Simulation summary

Zn2HfGe2 [Cmcm, No. 63] / r2SCAN meta-GGA / mean Bader basin volume (Hf): 14.3 Å³ / mean Bader basin volume (Zn): 14.0 Å³ / mean Bader basin volume (Ge): 19.7 Å³